Sm2NbVO8 [I-4] by DFT (PBEsol) (remark: another spin order may be lower) → net moment per formula unit 10.00 μB
ZrFe4Ge2 [P42/mnm] by DFT (PBEsol) (remark: another spin order may be lower) → total magnetic moment 3.69 μB/formula unit